{"compound": "BaNb5O8", "space_group": "P4/m", "method": "DFT-r2SCAN", "remark": "metallic, and in good metals electrons carry most of the heat", "K/μ": 2.02, "longitudinal elastic wave velocity (vl) [km s⁻¹]": 6.80, "transverse wave speed cT [km s⁻¹]": 3.71, "average sound velocity [km s⁻¹]": 4.14, "ΘD [K]": 525, "minimum lattice contribution to the thermal conductivity [W/m-K]": 1.4}
{"compound": "orthorhombic VCrC", "space_group": "P21212, no. 18", "method": "DFT-r2SCAN", "ħω_p [eV]": 2.14, "√⟨v_F²⟩ [×10⁵ m/s]": 1.75, "interconnect figure of merit ρλ [×10⁻¹⁶ Ω m²]": 20.0, "minimum plasma frequency [eV]": 1.71, "plasma frequency along the direction where it is highest [eV]": 2.45, "ρλ along the most favorable axis [×10⁻¹⁶ Ω m²]": 16.1}
{"compound": "orthorhombic Ca5MgAg6", "space_group": "Immm, no. 71", "method": "DFT-r2SCAN", "maximum ρλ over the transport axes [×10⁻¹⁶ Ω m²]": 17.3}
{"compound": "monoclinic BaSi(AsO4)2", "space_group": "C2/m, no. 12", "method": "DFT-r2SCAN", "mean atoms-in-molecules (AIM) basin volume for Ba [Å³]": 24.8, "mean atoms-in-molecules (AIM) basin volume for Si [Å³]": 2.5, "mean atoms-in-molecules (AIM) basin volume for As [Å³]": 7.6, "mean atoms-in-molecules (AIM) basin volume for O [Å³]": 14.6}
{"compound": "MgWFe4", "space_group": "F-43m", "method": "DFT-r2SCAN", "volume-specific absorption cross-section σ_abs/V of a small sphere in H₂O (400–700 nm) [μm²/μm³]": 10, "volume-specific absorption cross-section σ_abs/V of a small sphere in H₂O (700–1350 nm) [μm²/μm³]": 3.9}
{"compound": "Ca2NiCoSi4O12", "space_group": "C2", "method": "r²SCAN+U", "rms displacement u_rms of O along [100] at T = 298 K [Å]": 0.079, "RMS atomic displacement (O, b axis, 298 K) [Å]": 0.082, "u_rms,∥c(O, 298 K) [Å]": 0.077}
{"compound": "monoclinic Pb2Ti3O8", "space_group": "C2/m, no. 12", "method": "r²SCAN+rVV10", "net magnetization [μ_B/atom]": 0.0}
{"compound": "Sr3ScP3", "space_group": "P21/c", "system": "O on P's site, site 4e at 0.38 0.08 0.66, in the growth that favours it most", "method": "r²SCAN+rVV10 with HSE06 band edges", "formation energy in the +1 charge state with the Fermi level at the valence band maximum [eV]": -0.50, "formation energy in the 0 charge state with the Fermi level at the valence band maximum [eV]": 1.44}